Simulation summary

Al₃Cu₂HfNiSc₂ [Amm2], +3.6% equibiaxial strain in (001) | r2SCAN | volume: 16.8 Å³/atom